Computed values

Ca4CuGa (I422, tetragonal), neutral v(Ga), cell size N_atoms = 24 / r²SCAN / average outward movement of the atoms coordinating the defect site 0.083 Å / maximum displacement of a host atom from its unrelaxed position 0.281 Å
C14H28CdN2O12S2 (P-1) / r²SCAN+rVV10 / n-type DOS effective mass 2.0 mₑ / effective density of states in the conduction band at 300 K 6.9e+19 per cm³ / energy offset of the second conduction band from the first 0.16 eV / hole eff. mass 4.1 mₑ / density-of-states mass md* for holes 6.9 mₑ / valence band effective density of states Nv at 300 K 4.5e+20 per cm³
AlSiCN (Pmm2) / r²SCAN / V/N 10.4 Å³/atom
C2Mn3 (R-3c, rhombohedral) / r²SCAN / single-crystal elastic constant C11 375 GPa / single-crystal elastic constant C12 194 GPa / single-crystal elastic constant C13 162 GPa / single-crystal elastic constant C33 384 GPa / single-crystal elastic constant C44 128 GPa / single-crystal elastic constant C14 11.7 GPa
kagome-staircase nickel orthovanadate, neutral Va(Ni), Wyckoff 4a, (x, y, z) = (0, 0, 0), Ni-rich chemical potentials / r²SCAN+U / ΔM_tot -4 μB
Bi2STeCl2 (P3m1) / HSE06+D3 / lowest Γ-point phonon frequency excluding acoustic modes (imaginary reported as negative) 14.96 cm^-1
denningite-type CuMnO10Te4 / r²SCAN+U / ρ_calc 5.32 g/cm³ / energy relative to the most stable decomposition products -1 meV/atom
Sc2Ir5Ge (Pbam) / r²SCAN / lightness in the CIE L*a*b* color space 78 / a* 0.00 / b* -4 / C* (CIELAB color) 4
CaO8PdV2 (P-3, trigonal) / r²SCAN (remark: doubtful: two programs disagree under PBEsol) / optical birefringence (extraordinary minus ordinary) -0.253
MgNScY2 (P4/mmm, tetragonal) / r²SCAN / bulk modulus B 81 GPa
EuTl3 (Pm-3m, cubic) / r²SCAN / thallium 6p occupation number per atom 1.7 / DOS-weighted average of E − EF over occupied Tl 6p states -2.43 eV
SrAl4 (I4/mmm) / r²SCAN / direction-averaged Drude plasma frequency 6.046 eV / bare in-plane plasma frequency ωp,ab 5.201 eV / intraband plasma energy for polarisation parallel to the c axis 7.454 eV / direction-averaged ρλ 12.28 10⁻¹⁶ Ω m² / basal-plane ρλ 16.33 10⁻¹⁶ Ω m² / ρ × λ parallel to the c axis 8.203 10⁻¹⁶ Ω m²